Computed values

Ba2ZnMoO6 (Fm-3m), K on Ba's site by r2SCAN with HSE06 band edges -> charge-state transition level (+/0) referenced to the VBM 0.63 eV, charge-state transition level (+/0) under the CBM 2.99 eV, charge-state transition level (0/−) referenced to the VBM 0.68 eV, charge-state transition level (0/−) under the CBM 2.94 eV
bixbyite In2O3 (Ia-3), Hf on In's site next to a vacancy of In by r²SCAN (remark: the host may rearrange around Hf_In–v_In(+1)) -> charge-state transition level (+/2−) referenced to the VBM 0.97 eV